tetragonal Ti3Mo2Ni in P4/mmm
functional: r2SCAN
unit cell volume (Z = 1): 89.73 Å³

CoNiAl2 in Pm
functional: PBE
unit cell volume (12 atoms): 142.6 Å³
volume per atom: 11.88 Å³

monoclinic La4Pb5 in C2/m
functional: r2SCAN
unit cell volume: 598.3 Å³
number of formula units Z: 2

monoclinic Be2AlGe2N5 in P2_1
functional: r2SCAN
unit cell volume (Z = 2): 190.2 Å³

orthorhombic WRu in Imma
functional: MACE-MPA-0 (machine-learned potential)
unit cell volume (16 atoms): 240.0 Å³

tetragonal ScTi2Fe3 in P4/mmm
functional: HSE06
unit cell volume (Z = 1): 79.67 Å³

orthorhombic Ir3RuRh6Ni2Al12 in Fmm2
functional: SevenNet-l3i5 (machine-learned potential)
unit cell volume: 1286 Å³
number of atoms in the cell: 96
volume per atom: 13.40 Å³

tetragonal Ba2OSe in P4/nmm
functional: r²SCAN+rVV10
unit cell volume (8 atoms): 232.6 Å³

rhombohedral FeVReO7 in R3
functional: r²SCAN+U
unit cell volume (hexagonal axes): 553.8 Å³
number of formula units Z: 3

monoclinic Pd8SbAs2 in C2/m
functional: r2SCAN
unit cell volume: 349.4 Å³
number of formula units Z: 2

HfVSi in I4/mmm
functional: r2SCAN
unit cell volume: 190.3 Å³
number of atoms in the cell: 12
volume per atom: 15.86 Å³

rhombohedral RuTlF6 in R-3m
functional: SevenNet-0 (machine-learned potential)
unit cell volume (hexagonal axes): 403.6 Å³
number of formula units Z: 3

tetragonal TiRu2O6 in P4_2/mnm
functional: r²SCAN+U
unit cell volume (Z = 2): 191.5 Å³

orthorhombic CaBi2 in Cmcm
functional: PBEsol
unit cell volume (12 atoms): 358.2 Å³
volume per atom: 29.85 Å³

tetragonal Ti2TaSb in P4/mmm
functional: PET-OMAD-S (machine-learned potential)
unit cell volume (Z = 1): 70.56 Å³

rhombohedral Sb2Al3As5 in R3m
functional: SevenNet-0 (machine-learned potential)
unit cell volume (hexagonal axes): 828.8 Å³
number of atoms in the cell: 30

BaSrMg4 in F-43m
functional: PBEsol
unit cell volume: 757.0 Å³
number of formula units Z: 4

hexagonal Cr2InAs3 in P-6m2
functional: r²SCAN+rVV10
unit cell volume (72 atoms): 1331 Å³

LaAg4In in Cmmm
functional: r²SCAN+SOC
unit cell volume (Z = 2): 262.9 Å³
volume per atom: 21.91 Å³

ZnRh2SiS6 in Imma
functional: r²SCAN+rVV10
unit cell volume: 1403 Å³
number of formula units Z: 8

monoclinic VH4O2I2 in C2/m
functional: AM05
unit cell volume (Z = 2): 327.3 Å³

tetragonal CsAgMgSe2 in P-4m2
functional: PBEsol
unit cell volume: 151.6 Å³
number of atoms in the cell: 5
volume per atom: 30.32 Å³

Bi2Te3 in I41md
functional: PET-OMat-S (machine-learned potential)
unit cell volume: 828.0 Å³
number of atoms in the cell: 20

tetragonal uranium diantimonide (USb2) in P4/nmm
functional: SevenNet-0 (machine-learned potential)
unit cell volume: 161.5 Å³
number of formula units Z: 2
volume per atom: 26.91 Å³

NaIn6Sb6 in R-3m
functional: r²SCAN+rVV10
unit cell volume (hexagonal axes, Z = 6): 2646 Å³

Ti2Mg in I4/mmm
functional: LDA+SOC
unit cell volume: 105.7 Å³
number of formula units Z: 2
volume per atom: 17.62 Å³

triclinic C14H15O22S4Sc3 in P-1
functional: r²SCAN+rVV10
unit cell volume (58 atoms): 608.4 Å³
volume per atom: 10.49 Å³

orthorhombic iron vanadate (FeVO4) in Cmmm
functional: PBE
remark: not the ground state
unit cell volume: 120.8 Å³
number of formula units Z: 2

orthorhombic VMnB2 in Amm2
functional: PBEsol
unit cell volume (8 atoms): 67.44 Å³

orthorhombic CoAl2 in Cmcm
functional: PBEsol
unit cell volume: 151.6 Å³
number of formula units Z: 4
volume per atom: 12.64 Å³

tetragonal IrNiO4 in I4_1md
functional: r2SCAN
remark: doubtful
unit cell volume: 237.5 Å³
number of formula units Z: 4

tetragonal NbPt3 in I4/mmm
functional: optB88-vdW
unit cell volume (Z = 2): 128.5 Å³